Computed values

KAg2FeV2O8 (P-3, No. 147)
functional: HSE06
calculated smallest direct gap: 3.21 eV

CaNiSi2O6 (C2/c, No. 15)
functional: r²SCAN+U
AFM ordering temperature (TN): 13 K
magnetic transition temperature from mean-field theory (MFT): 21 K
ΘCW: 6.3 K
spin-wave bandwidth: 8.7 meV
largest spin-wave velocity: 1.3 km s⁻¹
minimum spin-wave velocity: 1.1 km s⁻¹

Nb4Ru4Ir5 (I4/m, No. 87), Mössbauer signal from 99Ru nuclei
functional: r²SCAN
δ(Ru) relative to metallic Ru: -0.04 mm/s
eQV_zz(Ru): -0.23 mm/s
Vzz(Ru): -3.01 ×10²¹ V/m²
EFG asymmetry parameter η at the Ru site: 0.38

Ir2CuAl (P4/mmm, No. 123)
functional: r²SCAN
average volume per atom: 13.2 A^3/atom

zinc dinitrate (Pa-3, No. 205)
functional: r²SCAN
E_form: -0.58 eV atom⁻¹
experimental value: formation enthalpy -483.7 kJ/mol (298 K)

NbMoSi2 (Imm2, No. 44)
functional: r²SCAN
E_form: -0.24 eV atom⁻¹

SrNi4SbAs2 (P4/mmm, No. 123)
functional: r²SCAN
g(EF): 0.70 per eV per atom

MgNi2Ga (Fm-3m, No. 225)
functional: r²SCAN
CIE L*: 75
color coordinate a*: -1
color parameter b*: 19
C*ab: 19

NbVMn6 (P4/mmm)
functional: r²SCAN
theoretical density: 6.66 g/cm³
energy above the convex hull of competing phases: 54 meV per atom
cohesive energy Ec: 3.83 eV atom⁻¹
Fermi-level density of states: 0.80 per eV per atom

Sr3RhZn (Pmmn, No. 59)
functional: r²SCAN
NN Rh–Zn separation: 2.45 Å
NN Sr–Rh separation: 3.10 Å

CsFe12Si16O48 (P2, No. 3)
functional: r²SCAN+U+rVV10
E_form: -2.53 eV atom⁻¹

Na2VO3 (Cmc21, No. 36), temperature: 300
functional: r²SCAN+U
remark: without scattering by spins
largest eigenvalue of κ_lat (r2SCAN+U, phonon BTE, T = 300 K): 4.51 W/m·K
r2SCAN+U BTE mean phonon thermal conductivity at 300 K neglecting phonon-isotope scattering: 3.39 W/m·K
lattice thermal conductivity along the a axis at 300 K from the Boltzmann transport equation with r2SCAN+U: 2.68 W/m·K
b-axis lattice thermal conductivity κl at T = 300 K from Boltzmann transport theory at the r²SCAN+U level: 2.96 W/m·K
κL along c at 300 K (r2SCAN+U, phonon BTE): 4.51 W/m·K